Within DFT (PBEsol), Fe6Sn3SiGe2 (P3m1) is found to have a volume of the unit cell (12 atoms) of 182.6 Å³. Within r²SCAN+U, Mg4MnV3(PO4)4(OH)F3 (#1) is found to have a volume of the conventional unit cell (Z = 1) of 403.9 Å³. Cs3LaBr6 (Fm-3m) was studied in DFT (PBEsol), where its volume of the unit cell equals 1940 Å³, its number of formula units Z equals 4 and its volume per atom equals 48.50 Å³. Mg3CrO6 (#146) was studied in r2SCAN meta-GGA, where its conventional cell volume (hexagonal axes, Z = 3) equals 297.6 Å³ and its volume per atom equals 9.920 Å³. Co5Ag3 (Imm2) was studied in SevenNet-0 (machine-learned potential), where its unit cell volume (Z = 2) equals 218.7 Å³ and its volume per atom equals 13.67 Å³. GeTiO3 (#148) was studied in rev-vdW-DF2, where its unit cell volume (hexagonal axes) equals 422.9 Å³ and its number of atoms in the cell equals 30. Within r²SCANh, Li6Ag4Mg5Si5S20 (Pc) is found to have a unit-cell volume of 1673 Å³ and a number of formula units Z of 2. LaPd2Ga (#166) was studied in HSE06 hybrid DFT, where its unit-cell volume (hexagonal axes) equals 249.4 Å³ and its number of atoms in the cell equals 12. ScAgS2 (#166) was studied in DFT (PBEsol), where its unit cell volume (hexagonal axes) equals 266.8 Å³, its number of formula units Z equals 3 and its volume per atom equals 22.23 Å³. CsCl-type lithium fluoride was studied in SevenNet-0 (machine-learned potential), where its unit cell volume (2 atoms) equals 16.70 Å³ and its volume per atom equals 8.351 Å³. Ta2W3Mo2 (R-3m) was studied in DFT (PBEsol), where its unit-cell volume (hexagonal axes) equals 336.5 Å³ and its number of formula units Z equals 3. Within r2SCAN meta-GGA, YHfZr2N4 (#160) is found to have a conventional cell volume (hexagonal axes) of 299.0 Å³ and a number of atoms in the cell of 24.